Simulation summary

Formula; Space group; System; Functional; Lattice thermal conductivity [W/(m K)]; Isotopically pure lattice thermal conductivity [W/(m K)]; Lattice thermal conductivity in 100 nm grains [W/(m K)]; Lattice thermal diffusivity [mm²/s]; Isochoric heat capacity [MJ/(m³ K)]; Heat capacity weighted anharmonic linewidth percent of frequency
Ba1 Cu2 O4; I4₁/a; T = 300 K; DFT-r2SCAN; 7.6; 7.7; 4.9; 3.1; 2.44; 1.7